Formula; Space group; Theory; Heat of formation [eV per atom]
Cs2NiMnBr6; R-3m, rhombohedral; r2SCAN+U+rVV10; -1.44
In4S5; C2/m, monoclinic; r2SCAN+rVV10; -0.68